Simulation summary

| Crystal | Space group | Functional | Hull distance [meV per atom] | Atomization energy per atom [eV per atom] | N(E_F) [per eV per atom] | Unrenormalized Sommerfeld coefficient γ_0 [mJ/(mol K²)] | Theoretical density [g/cc] | measured |
|---|---|---|---|---|---|---|---|---|
| LuRu4B4 | I41/acd | r²SCAN | 0.0 | 6.55 | 0.78 | 16.47 | 10.08 | density 10.03 g/cm³ (measured density) |